orthorhombic GdIn12Al3F24 (Fmmm) / HSEsol / volume of the unit cell (160 atoms) 3032 Å³
CaAl2Se4 (I422) / optB88-vdW / volume of the unit cell (14 atoms) 355.6 Å³
monoclinic Ti4Ni4GeSi3 (Pm) / DFT (LDA) / unit-cell volume 150.7 Å³ / number of formula units Z 1
rhombohedral ZnHgGe2O6 (R3) / DFT-PBEsol / unit cell volume (hexagonal axes) 306.0 Å³ / number of formula units Z 3 / volume per atom 10.20 Å³
La3Te4 (I-43d) / revTPSS / unit cell volume (Z = 4) 889.0 Å³
Li3CdSbO5 (P-1) / DFT-r2SCAN / unit-cell volume (Z = 2) 208.0 Å³
K2InCr2HfSe8 (C2) / DFT-r2SCAN / cell volume V 776.7 Å³ / number of atoms in the cell 28
orthorhombic Ga2B4AsSb5 (Pmm2) / DFT-r2SCAN / volume of the unit cell 246.5 Å³ / number of formula units Z 1 / volume per atom 20.54 Å³
monoclinic CoSnWO6 (P2/c) / r2SCAN+U+rVV10 / volume of the unit cell (72 atoms) 806.4 Å³ / volume per atom 11.20 Å³
tetragonal NaZn2AlTe4 (I-42m) / DFT-r2SCAN / cell volume V 500.1 Å³ / number of formula units Z 2
tetragonal Sr2ZrTiO6 (P4mm) / DFT-PBE / cell volume V 135.2 Å³ / number of formula units Z 1
monoclinic Bi2(SeO3)2(SeO4) (C2/c) / r2SCAN+rVV10 / unit cell volume 869.4 Å³ / number of atoms in the cell 60
tetragonal Hf2ZrAuN (P4/mmm) / DFT-PBEsol / unit cell volume 83.88 Å³ / number of formula units Z 1
hexagonal Zr3Ir2RhIn3 (P-62m) / DFT-HSE06 / cell volume V (Z = 1) 167.1 Å³ / volume per atom 18.57 Å³
Mo2IrPt5 (Amm2) / DFT-PBEsol / unit cell volume 238.0 Å³ / number of atoms in the cell 16 / volume per atom 14.88 Å³
tetragonal ScFe2P2 (I4/mmm) / DFT-PBE / unit cell volume (Z = 2) 128.6 Å³